Calculations on Cc BiScO3(010) on Pnma CaZrO3(001) with r²SCAN+rVV10 yield a work of separation (WoS) of 2.13 J/m2 and a closest atomic contact across the interface of 2.01 Å.
With r²SCAN+rVV10, we obtain for Pd (110) grown on Mg2Si (111) (remark: this method failed a lab check: work of separation) a work of separation (WoS) of 3.47 J/m2.
With r²SCAN+rVV10, we obtain for Hf3AlN (001) grown on Ho (10-11) a work of separation (WoS) of 2.79 J/m2, a closest atomic contact across the interface of 2.43 Å and a ΔΦ (Hf3AlN relative to Ho) of 0.42 eV.
Calculations on PbS (111) grown on Cu3AsS4 (010) with r²SCAN+rVV10 yield a work of separation (WoS) of 0.28 J/m2, a closest atomic contact across the interface of 3.05 Å and a dipole potential step across the interface of -0.69 eV.
Calculations on Im-3m Li(100) on Fm-3m InTe(100) with r²SCAN+rVV10 yield a work of separation (WoS) of 1.24 J/m2, a closest atomic contact across the interface of 2.70 Å and a ΔΦ (Li relative to InTe) of -1.40 eV.
Calculations on Fd-3m LaNi2(111) on Im-3m W(111) with r²SCAN+rVV10 yield a work of separation (WoS) of 3.39 J/m2, a closest atomic contact across the interface of 2.57 Å and a ΔΦ (LaNi2 relative to W) of -1.53 eV.
Calculations on GeSb2Te4 (0001) grown on ZnAs (001) with r²SCAN+rVV10 yield a work of separation (WoS) of 0.34 J/m2, a closest atomic contact across the interface of 2.89 Å and a dipole potential step across the interface of -0.38 eV.
With r²SCAN+rVV10, we obtain for Pmn21 Cu2MgSiSe4(010) on I-42d CuInS2(101) a work of separation (WoS) of 0.493 J/m2, a closest atomic contact across the interface of 2.27 Å and a dipole potential step across the interface of -0.463 eV.
With r²SCAN+rVV10, we obtain for NaF (100) grown on K2S3 (010) a work of separation (WoS) of 0.353 J/m2, a closest atomic contact across the interface of 2.63 Å and a dipole potential step across the interface of 0.644 eV.
Calculations on TiO2 (100) [P42/mnm] grown on MgO (100) with r²SCAN+rVV10 yield a work of separation (WoS) of 0.91 J/m2, a closest atomic contact across the interface of 2.00 Å and a dipole potential step across the interface of 2.37 eV.
Calculations on AgCl (100) grown on Bi2SiO5 (100) with r²SCAN+rVV10 yield a work of separation (WoS) of 0.782 J/m2, a closest atomic contact across the interface of 2.36 Å and a dipole potential step across the interface of -0.457 eV.
Calculations on P-4m2 CdZnTe2(001) [zincblende (100)] on Pca21 PtGeSe(010) with r²SCAN+rVV10 yield a work of separation (WoS) of 0.74 J/m2, a closest atomic contact across the interface of 2.56 Å and a dipole potential step across the interface of -0.67 eV.